Simulation summary

Si35C37 in P-42m by HSE06 hybrid DFT => volume of the conventional unit cell (72 atoms) 730.1 Å³
InGaSbAs in R3m, No. 160 by MACE-MPA-0 (machine-learned potential) => volume of the conventional unit cell (hexagonal axes) 356.8 Å³, number of formula units Z 3, volume per atom 29.73 Å³
BaCa10Mg2 in Fmmm, No. 69 by r2SCAN meta-GGA => volume of the conventional unit cell 2215 Å³, number of atoms in the cell 52
CuF in P3_121, No. 152 by r2SCAN meta-GGA => volume of the conventional unit cell 79.26 Å³, number of atoms in the cell 6
Eu2Hg6Al3 in R-3c by PBE+U => volume of the conventional unit cell (hexagonal axes) 1589 Å³, number of atoms in the cell 66
tetragonal Ba2YTaO6 by HSE06 hybrid DFT => volume of the conventional unit cell (20 atoms) 300.0 Å³
3C-GaP by PBE+D3 => volume of the conventional unit cell 167.4 Å³, number of atoms in the cell 8
CuAg in Pmmn by DFT (PBEsol) => volume of the conventional unit cell 56.75 Å³, number of atoms in the cell 4
LaTi4Pd2 in P42/mnm by r2SCAN meta-GGA => volume of the conventional unit cell (14 atoms) 279.3 Å³
AgCrOF2 in Pmma by DFT (PBE) => volume of the conventional unit cell 120.6 Å³, number of atoms in the cell 10
BaNiRuGe2 in F222 by HSE06 hybrid DFT => volume of the conventional unit cell (Z = 4) 411.4 Å³
LaMgCoAl2 in P4/mmm, No. 123 by r2SCAN meta-GGA => volume of the conventional unit cell 100.2 Å³, number of atoms in the cell 5
Ge2S3 in Cmcm, No. 63 by r2SCAN+rVV10 => volume of the conventional unit cell 978.8 Å³, number of atoms in the cell 40
Li2SbO(BO3) in Cc, No. 9 by r2SCAN meta-GGA => volume of the conventional unit cell 446.4 Å³, number of atoms in the cell 32, volume per atom 13.95 Å³
delafossite YCuO2 in R-3m, No. 166 by PET-OMat-S (machine-learned potential) => volume of the conventional unit cell (hexagonal axes) 186.7 Å³, number of formula units Z 3
AlVC2 in P3m1, No. 156 by MACE-MPA-0 (machine-learned potential) => volume of the conventional unit cell (Z = 2) 88.73 Å³
Ra3Ga3N5 in C2/c, No. 15 by r2SCAN meta-GGA => volume of the conventional unit cell 1627 Å³, number of atoms in the cell 88
Nb2AlGa in P2/c, No. 13 by MACE-MPA-0 (machine-learned potential) => volume of the conventional unit cell 266.3 Å³, number of formula units Z 4
Sr2Zr3O8 in C2/m, No. 12 by DFT (PBEsol) => volume of the conventional unit cell 393.1 Å³, number of atoms in the cell 26
Cd2Se3S in Cm, No. 8 by r2SCAN+rVV10 => volume of the conventional unit cell 294.0 Å³, number of formula units Z 2, volume per atom 24.50 Å³
Al13AsP10S3 in P3, No. 143 by r2SCAN+rVV10 => volume of the conventional unit cell 564.3 Å³, number of atoms in the cell 27
ordered CrP0.5As0.5 in Pmn2_1, No. 31 by DFT (PBEsol) => volume of the conventional unit cell (8 atoms) 101.7 Å³, volume per atom 12.72 Å³
Pb2MoO5 in C2/m by SevenNet-0 (machine-learned potential) => volume of the conventional unit cell (Z = 4) 595.5 Å³
NiSnGe in F-43m, No. 216 by HSE06 hybrid DFT => volume of the conventional unit cell 211.6 Å³, number of atoms in the cell 12, volume per atom 17.64 Å³